Calculated properties

Within r2SCAN meta-GGA, Ba5Ca2Nb3O15 (barium calcium niobium oxide) (No. 87) is found to have a unit-cell volume of 1505 Å³ and a number of formula units Z of 4. Within r2SCAN+rVV10, Ba4HgZnAs4 (I222) is found to have a unit-cell volume of 629.4 Å³ and a number of formula units Z of 2. Within GGA-PBE, CsInTi2O6 (cesium indium titanium oxide) (No. 123) is found to have a unit-cell volume (10 atoms) of 125.4 Å³. Within MACE-MPA-0 (machine-learned potential), Li2CdZnP2 (R3m) is found to have a unit-cell volume (hexagonal axes) of 315.3 Å³ and a number of formula units Z of 3.